Calculated properties

Co5Pt6Ni (Immm) | PBEsol+DMFT | maximum dynamically screened moment of a d shell in the paramagnetic state 1.278 μ_B | maximum equal-time d-shell moment 1.797 μ_B | m*/m_band 2.684
ReMoPAs3 (Cm) | PBEsol+DMFT | maximum dynamically screened moment of a d shell in the paramagnetic state 0.044 μ_B | maximum equal-time d-shell moment 1.732 μ_B | m*/m_band 1.032
FeAu (P4/mmm) | PBEsol+DMFT | maximum dynamically screened moment of a d shell in the paramagnetic state 2.710 μ_B | maximum equal-time d-shell moment 2.835 μ_B
NiTe₅ (Cmmm) | PBEsol+DMFT | maximum dynamically screened moment of a d shell in the paramagnetic state 0.155 μ_B | maximum equal-time d-shell moment 0.991 μ_B | m*/m_band 1.223